Simulation summary

compound	space group	theory	result
WTa3N4	P-6m2	r2SCAN meta-GGA	volume of the unit cell 84.80 Å³; number of formula units Z 1
Al2AsSb	Fdd2	SevenNet-0 (machine-learned potential)	conventional cell volume (32 atoms) 847.0 Å³
GaLiS2	Cm	DFT-LDA	unit cell volume 137.1 Å³; number of atoms in the cell 8
Ag5BrI4	I4/mmm	r2SCAN meta-GGA	cell volume V 558.0 Å³; number of formula units Z 2; volume per atom 27.90 Å³
NiBa2TeO6	R-3m	r2SCAN+U	unit cell volume (hexagonal axes, 60 atoms) 839.4 Å³; volume per atom 13.99 Å³
AlIn2Sb3	I-4m2	r2SCAN meta-GGA	conventional cell volume 397.6 Å³; number of atoms in the cell 12
NbP	P-6m2	DFT (PBEsol)	volume of the unit cell 31.43 Å³; number of atoms in the cell 2
MoVSc2O6	R3	r2SCAN+U	cell volume V (hexagonal axes, 30 atoms) 341.4 Å³
MoVB2	Cc	DFT (PBEsol)	cell volume V (Z = 8) 306.3 Å³; volume per atom 9.572 Å³
TaLi6KO6	R-3m	r2SCAN meta-GGA	unit-cell volume (hexagonal axes, Z = 3) 417.5 Å³
zinc-blende CdTe	F-43m	DFT (PBEsol)	cell volume 273.7 Å³; number of atoms in the cell 8
InNa3F6	Fm-3m	SCAN	conventional cell volume 587.8 Å³; number of atoms in the cell 40; volume per atom 14.69 Å³
BeCdGeO4	I-4	DFT (PBEsol)	conventional cell volume 167.8 Å³; number of atoms in the cell 14; volume per atom 11.99 Å³
2H-AlN	-	PBE+D4	unit cell volume 41.54 Å³; number of atoms in the cell 4
alpha-Sn2Pd	-	HSE06 hybrid DFT	unit-cell volume (Z = 16) 1042 Å³
Cu3Dy2CsS5	Cmcm	r2SCAN meta-GGA	cell volume V 930.6 Å³; number of formula units Z 4; volume per atom 21.15 Å³
Al4Ag	R-3m	HSE06 hybrid DFT	cell volume (hexagonal axes, Z = 3) 247.6 Å³; volume per atom 16.50 Å³
HfZrSe4	P-3m1	rev-vdW-DF2	cell volume V 299.8 Å³; number of formula units Z 2
TiNbCN	P4/mmm	DFT-LDA	volume of the unit cell (4 atoms) 40.16 Å³
CsCl-type RuSi	-	TM	unit cell volume (2 atoms) 24.73 Å³
KH2N	P42/ncm	optB88-vdW	unit cell volume (16 atoms) 197.8 Å³
AlPd3Ca2	R-3m	r2SCAN meta-GGA	conventional cell volume (hexagonal axes, 18 atoms) 339.3 Å³; volume per atom 18.85 Å³
FeCoCsO4	I-4	r2SCAN+rVV10	unit cell volume (Z = 2) 269.8 Å³
OsAsSe	P21/c	r2SCAN meta-GGA	unit cell volume (Z = 4) 214.0 Å³; volume per atom 17.83 Å³
Ir3PdCa6Sr4	P1	DFT (PBEsol)	cell volume V (14 atoms) 404.3 Å³
Fe2SbO6	Cm	r2SCAN meta-GGA	volume of the unit cell (Z = 4) 375.8 Å³
SnCF8	P-421m	r2SCAN+rVV10	unit cell volume (80 atoms) 1012 Å³
MoNaKO4	Fdd2	DFT (PBEsol)	cell volume (Z = 8) 930.7 Å³
WO2Br2	P4/mmm	DFT (PBEsol)	unit cell volume (Z = 1) 124.9 Å³
BiGa2Te	I41/amd	r2SCAN+rVV10	volume of the unit cell (Z = 4) 403.8 Å³; volume per atom 25.24 Å³
chalcopyrite SnCdAs2	-	HSE06 hybrid DFT	unit-cell volume 454.1 Å³; number of atoms in the cell 16
MgTl2Te2	Ibam	r2SCAN+rVV10	unit-cell volume (20 atoms) 687.8 Å³